Simulation summary

## orthorhombic CaO (#63)
r²SCAN results
closest Ca–O contact distance: 2.27 angstrom

## rhodochrosite (MnCO3)
optB86b-vdW results
E_form: -1.54 eV atom⁻¹
observed: formation enthalpy -894.1 kJ/mol (298 K)

## monoclinic ZnY6Te3S2 (#12)
r2SCAN+rVV10 results
B_0: 71 GPa

## monoclinic SiSeS (#14)
HSE06+D3 results
calculated lowest direct bandgap: 3.56 eV
calculated E_g^SOC: 3.54 eV
theoretical density: 3.23 g cm⁻³
decomposition energy ΔE_d (compound minus competing phases): 7 meV/atom
observed: SiSeS (phase not stated): density 2.63 g/cm³ (orthorhombic, shock-synthesised)

## hexagonal AlCo3Sc2 (#194)
r²SCAN results
T_C: 789 K
mean-field estimate of the ordering temperature: 1340 K
Curie–Weiss θ: 1340 K
magnon energy bandwidth: 876 meV

## orthorhombic Co5Mg2B4 (#69)
r²SCAN results
ε_1 at 633 nm: 0.99
ε″(633 nm): 18

## Ni5GaSi (P4/mmm)
r²SCAN results
ε_1 at 633 nm: -12
ε″(633 nm): 18

## hexagonal CsClF2 (#194)
GGA-PBEsol results
electron effective mass: 1.42 m₀